Computed values

crystal & space group & method & remark & result \\
\hline
InLa$_3$NiRh$_2$Sn$_2$ & Amm2, #38 & r2SCAN meta-GGA & - & energy above hull (E$_{hull}$) 2 meV per atom; cohesive energy (E$_{coh}$) 4.83 eV atom⁻¹; density of states at the Fermi energy 0.70 per eV per atom; band value of the electronic specific heat coefficient 14.94 mJ/(mol K²); volumetric mass density 8.40 g/cc; spin-orbit-corrected formation energy per atom -0.807 eV atom⁻¹ \\
non-crystalline Mo$_{0.44}$B$_{0.4}$Co$_{0.1}$W$_{0.06}$ & - & r2SCAN meta-GGA & a learned potential made the glass & S$_{vib}$ at T = 300 K 2.66 k_B per atom; zero point energy E$_{ZP}$ 59.9 meV per atom \\
HfNiSi & Pnma, #62 & r2SCAN meta-GGA & - & specific heat (300 K) 0.258 kJ/(kg K); electronic heat capacity 0.6 J/(mol K) \\
PdY$_3$ & Cmcm, #63 & r2SCAN meta-GGA & - & energy above hull (E$_{hull}$) 22 meV per atom; cohesive energy (E$_{coh}$) 4.57 eV atom⁻¹; density of states at the Fermi energy 0.85 per eV per atom; band value of the electronic specific heat coefficient 8.04 mJ/(mol K²); volumetric mass density 5.52 g/cc \\
Si$_3$Sn & P$\bar{6}$m2, #187 & PET-OMAD-S (machine-learned potential) & - & S(298.15 K) 105.60 J/(mol K) \\
Au$_4$Ga$_7$La$_3$ & C2/m, #12 & r2SCAN meta-GGA & - & energy above hull (E$_{hull}$) 64 meV per atom; cohesive energy (E$_{coh}$) 3.94 eV atom⁻¹; density of states at the Fermi energy 0.36 per eV per atom; band value of the electronic specific heat coefficient 12.0 mJ/(mol K²); volumetric mass density 9.68 g/cc; spin-orbit-corrected formation energy per atom -0.724 eV atom⁻¹ \\
Mg2Ni3O8 & C2/m & r²SCAN+U & - & Cv (T = 50 K) 13 J/(mol K); Cv (T = 100 K) 56 J/(mol K); Cv (T = 200 K) 156 J/(mol K); Cv (T = 298 K) 222 J/(mol K); Cv (T = 600 K) 292 J/(mol K); Cv (T = 1000 K) 312 J/(mol K) \\
Suzuki-type Cl$_8$Li$_6$V & - & r²SCAN+U & - & Cv (T = 50 K) 75 J/(mol K); Cv (T = 100 K) 208 J/(mol K); Cv (T = 200 K) 315 J/(mol K); Cv (T = 298 K) 345 J/(mol K); Cv (T = 600 K) 366 J/(mol K); Cv (T = 1000 K) 372 J/(mol K) \\
CoMg$_2$Sn$_2$ & C2/c, #15 & r2SCAN meta-GGA & - & energy above hull (E$_{hull}$) 149 meV per atom; cohesive energy (E$_{coh}$) 2.94 eV atom⁻¹; density of states at the Fermi energy 0.51 per eV per atom; band value of the electronic specific heat coefficient 5.95 mJ/(mol K²); volumetric mass density 5.26 g/cc; spin-orbit-corrected formation energy per atom -0.008 eV atom⁻¹ \\
Se$_2$SnTe$_2$Ti & P2/m, #10 & PBEsol+DMFT & - & electronic specific heat coefficient 6.936 mJ/(mol K²) \\
Ga$_2$PtSc$_3$ & P4/mmm, #123 & r2SCAN meta-GGA & - & energy above hull (E$_{hull}$) 46 meV per atom; cohesive energy (E$_{coh}$) 4.78 eV atom⁻¹; density of states at the Fermi energy 0.35 per eV per atom; band value of the electronic specific heat coefficient 4.98 mJ/(mol K²); volumetric mass density 7.08 g/cc; spin-orbit-corrected formation energy per atom -0.866 eV atom⁻¹ \\
Sr2MnInS5 & Cmc21 & r2SCAN meta-GGA & - & energy above hull (E$_{hull}$) 77 meV per atom; cohesive energy (E$_{coh}$) 4.17 eV atom⁻¹; density of states at the Fermi energy 0.08 per eV per atom; band value of the electronic specific heat coefficient 1.80 mJ/(mol K²); volumetric mass density 3.92 g/cc \\